{"formula": "Al2CaSrO5", "sg": "Cm", "xc": "DFT (PBEsol)", "remark": "doubtful: the cell and its end members may not have kept one structure", "excess enthalpy over a mechanical mixture of Ima2 Ca2Al2O5 and Ima2 Sr2Al2O5 [meV per atom]": 12.47}